{"formula": "ScMgPd", "sg": "Cmcm, #63", "xc": "r2SCAN meta-GGA", "elastic constant C11 [GPa]": 138, "elastic constant C12 [GPa]": 80.0, "elastic constant C13 [GPa]": 65.0, "elastic constant C22 [GPa]": 111, "elastic constant C23 [GPa]": 62.8, "elastic constant C33 [GPa]": 128}
{"formula": "RbYIn2Cl6", "sg": "R3", "case": "S substituting for Cl (site 2 of 2), 1 in 24", "xc": "DFT-LDA", "net μ_spin per cell [μ_B]": 0.981, "largest single-site spin moment (m_max) [μ_B]": 0.353}
{"formula": "Nb5Ga3C", "sg": "P63/mcm, #193", "xc": "SevenNet-0 (machine-learned potential)", "average volume per atom [Å3/atom]": 16}
{"formula": "CoCu5", "sg": "P4/mmm, #123", "case": "uniaxial strain ε = +1.5% along [001]", "xc": "PET-OMat-S (machine-learned potential)", "lowest zone-centre optic mode frequency (negative when imaginary) [cm^-1]": 82.29}
{"formula": "K2GeAs2", "sg": "Ibam", "xc": "r2SCAN meta-GGA", "modulus of rigidity [GPa]": 11, "elastic modulus [GPa]": 28}
{"formula": "LaMg2NiAl", "sg": "P4/mmm, #123", "xc": "r2SCAN meta-GGA", "remark": "metallic, and in good metals electrons carry most of the heat", "B/G": 1.40, "longitudinal acoustic velocity [km/s]": 5.37, "transverse sound velocity [km/s]": 3.25, "average sound velocity [km/s]": 3.59, "θ_Debye [K]": 384, "glass limit of κ_lat [W/m-K]": 0.85}
{"formula": "BaEu2Ti2O7", "sg": "I4/mmm, #139", "xc": "HSE06 hybrid DFT", "calculated direct band gap [eV]": 0.73}
{"formula": "bilayer with MgAl2Se4 on top of SnS", "xc": "r2SCAN+rVV10", "binding energy between the layers [meV/Å^2]": 14.15, "interlayer separation [Å]": 3.526}
{"formula": "SrPdH4", "sg": "Immm, #71", "case": "strained +4.5% in shear between [001] and [100]", "xc": "DFT (PBEsol)", "elastic strain energy [meV atom⁻¹]": 0.921, "σ_shear [GPa]": 0.554}
{"formula": "Cu2MgSe2", "sg": "Pnnm, #58", "xc": "r2SCAN with spin–orbit coupling", "spin splitting ΔEVB [meV]": 0.00, "k-linear spin-splitting coefficient of the valence band [eV Å]": 0.00, "CB spin splitting [meV]": 0.00, "conduction band spin splitting parameter αc [eV Å]": 0.00}
{"formula": "Cs4Li2Cu5GaF24", "sg": "P2/m, #10", "xc": "r2SCAN+U", "crystal density [g/cm^3]": 4.43, "energy relative to competing phases [meV atom⁻¹]": 0}
{"formula": "Ca2Ni3RuSi4", "sg": "P-4m2, #115", "xc": "r2SCAN meta-GGA", "elastic constant C11 [GPa]": 213, "elastic constant C12 [GPa]": 78.7, "elastic constant C13 [GPa]": 93.8, "elastic constant C33 [GPa]": 177, "elastic constant C44 [GPa]": 77.6, "elastic constant C66 [GPa]": 76.8}
{"formula": "BaLaTe2", "sg": "R-3m, #166", "case": "-1% (0001) biaxial strain", "xc": "vdW-DF-cx", "DOS within ~0.2 eV of EF [states/eV per atom]": 0.478, "average electron speed at the Fermi level [10⁵ m/s]": 5.461, "elastic strain energy [meV atom⁻¹]": 1.213, "mean in-plane stress (negative in compression) [GPa]": -0.521}
{"formula": "Sr3SiO5", "sg": "I4/mcm, #140", "xc": "r2SCAN meta-GGA", "total magnetic moment per atom [Bohr magnetons per atom]": 0.0}
{"formula": "LiNbO3-type MgTiO3", "case": "+1% (0001) biaxial strain", "xc": "HSE06+BSE", "binding energy of the first direct exciton [eV]": 0.890, "excitation energy of the lowest-lying bright excitonic state [eV]": 4.506, "index of refraction at 589 nm (excitons included)": 2.275, "lab value": "unstrained MgTiO3 (geikielite (hexagonal), R-3): refractive index = 2.19 (mean index)"}
{"formula": "Ca3TeO6", "sg": "R-3, #148", "xc": "r2SCAN meta-GGA", "average volume per atom [Å3/atom]": 14}